Computed values

r2SCAN meta-GGA predicts that K2MgVF7 in Imma (remark: another spin order may be lower) has a total magnetic moment per formula unit of 2.00 μB.
r2SCAN meta-GGA predicts that orthorhombic LiCa2Co3O6 in Fmmm, orthorhombic has a total magnetic moment per formula unit of 0.00 μB.
DFT-LDA gives cubic HfRu3 in Pm-3m, cubic (remark: doubtful) a total magnetic moment per formula unit of 0.00 μB.
DFT (PBEsol) predicts that tetragonal SrMnOsO4 in I4mm, tetragonal (remark: another spin order may be lower) has a total magnetic moment per formula unit of 4.87 μB.
r2SCAN meta-GGA predicts that InTe in Fm-3m has a total magnetic moment per formula unit of 0.00 μB.
r2SCAN+U gives trigonal Na2CoF6 in P-31m, trigonal a total magnetic moment per formula unit of 0.00 μB.
HSEsol gives monoclinic Ba16Ag15Sb15PH in Cm, monoclinic a total magnetic moment per formula unit of 0.00 μB.
r2SCAN meta-GGA gives trigonal Li4Cr5O12 in P-3, trigonal (remark: another spin order may be lower) a total magnetic moment per formula unit of 10.00 μB.
r2SCAN meta-GGA predicts that tetragonal MnCoPt3Ni3 in P-4m2, tetragonal (remark: another spin order may be lower) has a total magnetic moment per formula unit of 1.47 μB.
DFT (PBEsol) predicts that trigonal Ti6Sb2N in P-3m1, trigonal has a total magnetic moment per formula unit of 0.00 μB.
r2SCAN meta-GGA predicts that orthorhombic Cu3VSe2S2 in Cmm2, orthorhombic has a total magnetic moment per formula unit of 0.00 μB.
r2SCAN+rVV10 predicts that NOF in P212121 has a total magnetic moment per formula unit of 0.00 μB.